orthorhombic W2MoSi in Ama2
functional: LDA
unit cell volume (16 atoms): 230.1 Å³

orthorhombic LaNiSn2 in Cmcm
functional: r2SCAN
unit cell volume: 376.8 Å³
number of formula units Z: 4

ScAg3C in Pm-3m
functional: LDA
unit cell volume (Z = 1): 77.13 Å³
volume per atom: 15.43 Å³

rhombohedral TaTiCN in R3m
functional: PBEsol
unit cell volume (hexagonal axes, 12 atoms): 122.5 Å³

rhombohedral MgCuO2 in R-3m
functional: PBE
unit cell volume (hexagonal axes, Z = 3): 118.7 Å³
volume per atom: 9.892 Å³

tetragonal BaSrCo4P8 in P4/mmm
functional: LDA
unit cell volume: 227.3 Å³
number of formula units Z: 1
volume per atom: 16.24 Å³

rhombohedral Mn2TiSnO6 in R3
functional: MACE-MPA-0 (machine-learned potential)
unit cell volume (hexagonal axes): 357.2 Å³
number of formula units Z: 3

rock salt HgTe
functional: PBEsol
unit cell volume: 216.6 Å³
number of formula units Z: 4